DFT results

* antiperovskite Cr3GaN (space group Pm-3m, no. 221): LAK cell volume V 56.78 Å³, number of atoms in the cell 5
* In2AlSb3 (space group I-4m2): SCAN unit-cell volume 393.6 Å³, number of formula units Z 2